formula; symmetry; functional; result
SrCaSn2As2; P4mm; r2SCAN+rVV10; "field gradient Vzz (Sr) 8.77 ×10²¹ V/m²; field gradient's asymmetry (Sr) 0.00; quadrupole coupling size (Sr) 64.7 MHz; highest NQR line (Sr) 10.8 MHz; field gradient Vzz (Ca) 3.11 ×10²¹ V/m²; field gradient's asymmetry (Ca) 0.00"
tetragonal Al2Zn9La; I41/amd; r²SCAN; "field gradient Vzz (La) 1.66 ×10²¹ V/m²; field gradient's asymmetry (La) 0.00; quadrupole coupling size (La) 8.25 MHz; highest NQR line (La) 1.77 MHz; field gradient Vzz (Al) -1.33 ×10²¹ V/m²; field gradient's asymmetry (Al) 0.76"
rhombohedral Nb8Zr3Hf; R3m; r²SCAN; "field gradient Vzz (Hf) 0.94 ×10²¹ V/m²; field gradient's asymmetry (Hf) 0.00; quadrupole coupling size (Hf) 77.0 MHz; highest NQR line (Hf) 16.5 MHz"
Al2Sn(BO3)2F2; I41/amd; r²SCAN; "field gradient Vzz (B) 2.54 ×10²¹ V/m²; field gradient's asymmetry (B) 0.02; quadrupole coupling size (B) 2.49 MHz; highest NQR line (B) 1.24 MHz; field gradient Vzz (F) 9.46 ×10²¹ V/m²; field gradient's asymmetry (F) 0.32"
orthorhombic PdCoCa2O5; Cmc21; r2SCAN+U; "field gradient Vzz (Co) -3.19 ×10²¹ V/m²; field gradient's asymmetry (Co) 0.87; quadrupole coupling size (Co) 32.4 MHz; highest NQR line (Co) 6.38 MHz"
RuTeSe; P213; r²SCAN; "field gradient Vzz (Ru) -5.14 ×10²¹ V/m²; field gradient's asymmetry (Ru) 0.00; quadrupole coupling size (Ru) 57.2 MHz; highest NQR line (Ru) 17.2 MHz; field gradient Vzz (Te) 47.3 ×10²¹ V/m²; field gradient's asymmetry (Te) 0.00"
monoclinic Cr2GdK2RbO8; C2; r2SCAN+U; "field gradient Vzz (Rb) -3.01 ×10²¹ V/m²; field gradient's asymmetry (Rb) 0.05; quadrupole coupling size (Rb) 9.70 MHz; highest NQR line (Rb) 4.85 MHz; field gradient Vzz (K) 0.43 ×10²¹ V/m²; field gradient's asymmetry (K) 0.90"
orthorhombic GaCe; Cmcm; r²SCAN; "field gradient Vzz (Ga) -2.49 ×10²¹ V/m²; field gradient's asymmetry (Ga) 0.82; quadrupole coupling size (Ga) 10.3 MHz; highest NQR line (Ga) 5.70 MHz"
tetragonal NbCu2NdBa2O8; P4/mmm; r2SCAN+U; "field gradient Vzz (Ba) 3.44 ×10²¹ V/m²; field gradient's asymmetry (Ba) 0.00; quadrupole coupling size (Ba) 19.7 MHz; highest NQR line (Ba) 9.83 MHz; field gradient Vzz (Cu) -12.8 ×10²¹ V/m²; field gradient's asymmetry (Cu) 0.00"
monoclinic C14H18N4O2S2Si; C2; r2SCAN+rVV10; "field gradient Vzz (Si) 1.54 ×10²¹ V/m²; field gradient's asymmetry (Si) 0.49; field gradient Vzz (O) 13.0 ×10²¹ V/m²; field gradient's asymmetry (O) 0.41; quadrupole coupling size (O) 8.06 MHz; highest NQR line (O) 2.34 MHz"
La6FeIn2; I4/mmm; r²SCAN; "field gradient Vzz (Fe) -11.3 ×10²¹ V/m²; field gradient's asymmetry (Fe) 0.00; field gradient Vzz (In) -0.63 ×10²¹ V/m²; field gradient's asymmetry (In) 0.00; quadrupole coupling size (In) 11.8 MHz; highest NQR line (In) 1.97 MHz"
monoclinic C6H4Cl2N2NiO; P2/c; r2SCAN+rVV10; "field gradient Vzz (Ni) 1.02 ×10²¹ V/m²; field gradient's asymmetry (Ni) 0.91; quadrupole coupling size (Ni) 4.01 MHz; highest NQR line (Ni) 2.26 MHz; field gradient Vzz (O) 19.7 ×10²¹ V/m²; field gradient's asymmetry (O) 0.33"